Calculations on trigonal UAgI6 (P-31m) with HSE06 hybrid DFT yield a calculated electronic band gap of 1.47 eV.